Stillinger-Weber (force field) run on ordered Cd₀.₈Zn₀.₂Se₀.₂Te₀.₈ (space group #160) finished: cell volume (hexagonal axes) = 944.2 Å³, number of atoms in the cell = 30